DFT results

r²SCAN+U predicts that Sr3CoNbO7 in Aea2 has a cell volume per atom of 13.5 Å³/atom.
WC gives Cs2SnBr4I2 in I4/mmm (remark: doubtful: it includes the strain energy of another functional's geometry) a formation enthalpy of -1.30 eV per atom.
DFT (LDA) predicts that the scandium selenide Sc2Se3 in Fddd (biaxial ε_∥ = +1%, (001) plane) has a calculated bandgap energy of 0.55 eV. Experimentally, unstrained Sc2Se3 (Fddd) has a band gap of 2.13 eV.
DFT (r2SCAN) gives the calcium cobalt germanide CaCo4Ge6 in I-42m (remark: metallic, and in good metals electrons carry most of the heat) a K/μ of 1.98, a longitudinal speed of sound of 5.63 km s⁻¹, a transverse elastic wave velocity v_t of 3.09 km s⁻¹, a v_m of 3.45 km s⁻¹, a T_D of 416 K and an amorphous limit of the lattice thermal conductivity of 1.1 W/m-K.
r²SCAN+rVV10 predicts that I4/mmm In(101) on Fddd TiSi2(111) has a work of separation W_sep of 1.20 J/m2, a shortest interatomic distance across the interface of 2.69 Å and a Φ(In) − Φ(TiSi2) of -0.609 eV.
DFT (r2SCAN) gives the Zr-Fe-Cu compound Zr2FeCu in Fm-3m a total magnon bandwidth W_mag of 254 meV.
SevenNet-l3i5 (machine-learned potential) gives the yttrium bismuth indium oxide YBiIn2O6 in P-6m2 a formation enthalpy of -1.95 eV per atom.
DFT (r2SCAN) gives the Ta-Nb compound Ta2Nb9 in C2/m an unscreened intraband plasma energy of 7.46 eV, a lowest principal unscreened plasma frequency of 7.33 eV, a ħω of the lowest plasmon of 13.47 eV, a plasmonic FOM (−Re ε/Im ε) at 633 nm of 0.13, an α_s (opaque sample) of 31 % and a luminous transmittance of a 10 nm thick film of 25 %.